Cs2LiScCl6 (space group R-3m) by DFT (LDA) => unit cell volume (hexagonal axes, Z = 6) 1494 Å³
KCoO2 (space group I-4) by PET-OMat-S (machine-learned potential) => unit cell volume (16 atoms) 250.3 Å³
corundum-type In₂S₃ by DFT (r2SCAN) => unit cell volume (hexagonal axes, Z = 6) 669.3 Å³, volume per atom 22.31 Å³
NaIn₃As₂S₂ (space group P4̄m2) by PET-MAD-S 1.6 (machine-learned potential) => unit cell volume 221.3 Å³, number of formula units Z 1
Sc3ZnIn2 (space group P4/mmm) by hybrid DFT (HSE06) => unit cell volume (6 atoms) 126.7 Å³
H₅O₂F (space group C2) by r2SCAN+rVV10 => unit cell volume (Z = 4) 263.0 Å³, volume per atom 8.220 Å³
CaAlSi (space group Imma) by DFT (r2SCAN) => unit cell volume 231.6 Å³, number of formula units Z 4
HfTiGeSiO8 (space group Pm) by MACE-MPA-0 (machine-learned potential) => unit cell volume 122.7 Å³, number of atoms in the cell 12, volume per atom 10.22 Å³
Ti3C2V (space group P63/mmc) by HISS => unit cell volume (12 atoms) 145.8 Å³, volume per atom 12.15 Å³
Mg₃Co₂Ga (space group P4/mmm) by DFT (r2SCAN) (remark: doubtful: it relaxed to a cell whose proportions differ from the given one's by over 8%) => unit cell volume (6 atoms) 96.61 Å³, volume per atom 16.10 Å³
TiCuAs (space group P-62m) by DFT (r2SCAN) => unit cell volume 130.4 Å³, number of formula units Z 3
Sr₂(O₂)F₂ (space group C2/m) by DFT (r2SCAN) => unit cell volume (Z = 2) 186.1 Å³